r²SCAN predicts that PdSn2 (space group I41/acd) has a unit-cell volume (Z = 16) of 1048 Å³. PET-OMAD-S (machine-learned potential) predicts that B2 AlIr has a unit-cell volume (2 atoms) of 26.71 Å³.